Simulation summary

## K3SnSb3 [Cm]
HSE06 results
calculated band gap: 0.19 eV

## CeMnNi4 [F-43m]
r2SCAN results
E_form: -0.31 eV per atom

## Co2S [Cmcm]
PBEsol+DMFT results
maximum PM-phase persistent d-shell moment: 0.360 μ_B
largest instantaneous d-electron local moment: 1.518 μ_B
quasiparticle mass enhancement 1/Z: 1.692

## amorphous InGaZnO4, Ir on In's site
HSE06 results
remark: this method failed its lab check; a learned potential made the glass
standard deviation over sites of the +2/+1 transition level above the valence band edge: 0.26 eV
standard deviation over sites of the +1/0 transition level above the valence band edge: 0.32 eV

## CsCaInCl6 [P312]
r²SCAN+rVV10 shifted to the HSE06 gap results
absorption threshold for vertical transitions at α = 1 μm⁻¹: 5.51 eV
calculated absorption edge offset above Eg: 0.15 eV
absorption threshold for vertical transitions at α = 10 μm⁻¹: 5.70 eV
coefficient of direct absorption for 589 nm light: 0.00 per μm
ideal solar conversion efficiency of a 0.5 micron thick PV cell without phonon-assisted absorption: 0.0 %

## BexMn1−xSe (x = 0.5) [F-43m], configurationally random alloy
r2SCAN results
atomic volume: 20.9 Å³ per atom

## Cu2C3S3 [P-1], B-on-C substitution (BC) (site 3 of 3), 1 in 12
HSE06 results
mean density of states in a window of roughly ±0.4 eV centred on EF: 0.162 states/eV per atom

## BaMn2Si2 [I4/mmm]
HSE12 results
remark: doubtful: it relaxed to a cell whose proportions differ from the given one's by over 8%
mean density of states in a window of roughly ±0.2 eV centred on EF: 0.086 states/eV per atom
max. atomic spin moment ms: 4.468 μ_B

## YScCu [P-62m]
r2SCAN results
compression modulus: 68 GPa

## V2O5 [Cmcm], F on O's site, site 8f at 0 0.04 0.12, in equilibrium with the phases into which the crystal would decompose
r²SCAN+rVV10 with HSE06 band edges results
E_f(q = +1, EF = E_VBM): -1.51 eV
E_f(q = 0, EF = E_VBM): 1.10 eV

## NbWZr2S8 [P3m1], at 0.5 GPa
PBEsol+DMFT results
maximum PM-phase persistent d-shell moment: 0.274 μ_B
largest instantaneous d-electron local moment: 1.694 μ_B
quasiparticle mass enhancement 1/Z: 1.167

## CsTa4S8 [R-3m]
r²SCAN+rVV10 results
zz component of the Cs electric-field-gradient tensor in its principal axis system: -8.19 ×10²¹ V/m²
η of the EFG at Cs: 0.00
Cs quadrupolar coupling magnitude: 0.679 MHz
highest NQR transition frequency for Cs: 0.146 MHz

## Sr2RuIrO6 [R-3]
r2SCAN results
compression modulus: 190 GPa

## Sr4LaO(BO3)3 [Cm]
r2SCAN results
powder d_eff: 1.39 pm/V
maximum second-order NLO coefficient d for co-polarized fundamental and SH waves: 2.17 pm/V
Miller's ratio: 0.175 pm/V

## BaCoPuSe3 [Cmcm]
r²SCAN+rVV10 results
barycentre of the filled part of the Pu 5f band referenced to the Fermi energy: -0.83 eV
Se 4p electron count per atom (filled states): 4.8
barycentre of the filled part of the Se 4p band referenced to the Fermi energy: -3.44 eV

## MoCrAs2 [Pmc21]
r2SCAN results
remark: metallic, and in good metals electrons carry most of the heat
bulk-to-shear modulus ratio: 1.39
vl: 5.33 km s⁻¹
transverse wave speed cT: 3.23 km s⁻¹
vm: 3.57 km s⁻¹
Debye temperature TD: 419 K
minimum phonon thermal conductivity: 1.0 W m⁻¹ K⁻¹

## AgInZrSe3 [P2_1/m]
r²SCAN+rVV10 results
second-order elastic constant C11: 43.1 GPa
second-order elastic constant C12: 25.5 GPa
second-order elastic constant C13: 32.6 GPa
second-order elastic constant C22: 80.9 GPa
second-order elastic constant C23: 27.0 GPa
second-order elastic constant C33: 64.1 GPa

## LaCu11Ga [C2/m]
r2SCAN results
real part of the relative permittivity at 633 nm: -12
ε2 at 633 nm: 15

## (SiO2)0.857(P2O5)0.08(Al2O3)0.063 glass
r²SCAN with HSE06's shift results
remark: a learned potential made the glass
calculated Tauc gap: 7.580 eV
n at 633 nm: 1.474

## SnTe2 [P21/c]
HSE06+D3 results
a: 7.513 Å
length of lattice vector b: 8.835 Å
c-axis lattice parameter: 7.332 Å
density ρ: 5.373 g/cm^3
mean nearest-neighbour (NN) spacing: 2.761 Å
∠(a, c) of the conventional cell: 108.2 deg

## K2CdO2 [Pbcn]
r2SCAN results
hole effective mass along the c axis: 4.8 m0
hole effective mass along [010]: 7.2 m0
hole mass along the a-axis: 16 m0

## InGaTe [P3m1]
r²SCAN+rVV10 results
Te 5s electron count per atom (filled states): 1.7
barycentre of the filled part of the Te 5s band referenced to the Fermi energy: -11.73 eV
Te 5p electron count per atom (filled states): 4.2
barycentre of the filled part of the Te 5p band referenced to the Fermi energy: -3.44 eV

## CsNaCeBr6 [P-31c]
r²SCAN+rVV10 results
Cs 5p electron count per atom (filled states): 6.0
centre of gravity of the occupied Cs 5p states with respect to the top of the valence band: -6.14 eV
Ce 5d electron count per atom (filled states): 2.0
Ce 4f electron count per atom (filled states): 1.0
centre of gravity of the occupied Ce 4f states with respect to the top of the valence band: -0.50 eV
Br 4p electron count per atom (filled states): 5.4

## Sn2Te3 [Pnma], (101)-oriented surface, top layer half a plane of Te, then Te, half a plane of Te and Sn
r²SCAN+rVV10 results
perpendicular relaxation of the outermost tellurium atoms away from the slab's central plane: -0.53 Å

## AgNi2Te3 [P-3m1]
r2SCAN results
density of states at the Fermi energy including spin-orbit interaction: 0.24 per eV per atom

## V2Pd8Sn [C2/m]
r2SCAN results
magnetic moment: 0.00 Bohr magnetons per atom

## Li8Pb3 [R-3m], conduction electrons
HSE06 + SOC results
S at carrier concentration 1e+18 cm⁻³ and T = 900 K: 5 μV/K
S at carrier concentration 1e+19 cm⁻³ and T = 900 K: 5 μV/K
S at carrier concentration 1e+21 cm⁻³ and T = 900 K: 7 μV/K

## Ba2CuO2F [R-3m]
r2SCAN results
shortest Cu–O distance: 1.79 Å
shortest Ba–O distance: 2.54 Å
shortest Ba–F distance: 2.95 Å

## Zr2Rh3Ir3 [Pmmm]
r2SCAN results
Bader volume averaged over Zr sites: 11.3 Å³
Bader volume averaged over Rh sites: 15.6 Å³
Bader volume averaged over Ir sites: 17.8 Å³

## HfNiRuGa [F-43m]
r2SCAN results
μ_Ni: 0.37 μ_B
μ_Ru: 0.21 μ_B

## CeBeH5 [Imm2]
r2SCAN results
interband contribution to ε2 at 0.5 eV: 2.6
interband contribution to ε2 at 0.75 eV: 4.2
interband contribution to ε2 at 1 eV: 3.8
interband contribution to ε2 at 1.25 eV: 3.6
interband contribution to ε2 at 1.5 eV: 3.1
interband contribution to ε2 at 2 eV: 3.0

## Ca6N2Se3 [R-3c], at 600 K
r2SCAN results
50% thermal conductivity accumulation frequency at 100 nm grain size: 64 cm-1
90% thermal conductivity accumulation frequency at 100 nm grain size: 240 cm-1